Simulation summary

GGA-PBEsol predicts that NiCuSn in I4mm has a cell volume of 85.17 Å³ and a number of atoms in the cell of 6. r²SCAN predicts that Ti3Ru4Si in R-3m has a cell volume (hexagonal axes, 24 atoms) of 332.6 Å³ and a volume per atom of 13.86 Å³.